Calculations on W3Mo5 (C2, no. 5) with PBEsol (remark: without LO-TO splitting) yield a highest optical phonon frequency at Γ of 270 cm^-1. With r2SCAN with spin–orbit coupling, we obtain for CsRb2PtO4 (Immm) an anisotropy constant K of 15.9 MJ/m³ and an E_MCA of 17 meV per magnetic atom. With PBEsol, we obtain for CaSnN2 (I-42d, no. 122) (remark: doubtful: the cell is unstable against strain in DFT) an elastic tensor component C11 of 238.6 GPa, an elastic tensor component C12 of 69.00 GPa, an elastic tensor component C13 of 80.82 GPa, an elastic tensor component C33 of 68.29 GPa and an elastic tensor component C44 of 58.31 GPa. With r2SCAN+rVV10, we obtain for Cs2MgBr3Cl (Immm, no. 71) a magnitude of e²qQ/h at the Mg site of 2.28 MHz, a position of the highest-frequency peak in the magnesium NQR spectrum of 0.617 MHz, a V_zz(Cl) of 8.93 ×10²¹ V/m², an EFG asymmetry parameter η at the Cl site of 0.12, a magnitude of e²qQ/h at the Cl site of 17.6 MHz and a position of the highest-frequency peak in the chlorine NQR spectrum of 8.84 MHz. With r2SCAN, we obtain for Y4FeGa6Ge6 (Im-3m, no. 229) a per-atom electron population of the occupied Y(4d) states of 2.3, a band center ε_4d − E_F of occupied Y states of -3.22 eV, a per-atom electron population of the occupied Fe(3d) states of 6.8, a band center ε_3d − E_F of occupied Fe states of -2.59 eV, a per-atom electron population of the occupied Ga(4s) states of 1.1 and a band center ε_4s − E_F of occupied Ga states of -6.21 eV. With rVV10, we obtain for a free-standing 2D crystal of Mo2S2SeTe (Pm, no. 6) (1L) a cleavage energy of 0.46 J/m2. With r2SCAN+rVV10, we obtain for CuInCr4Te8 (F-43m) a bulk modulus K of 59 GPa. Calculations on La8RuRh3 (C222, no. 21) with r2SCAN yield a bulk modulus K of 31 GPa.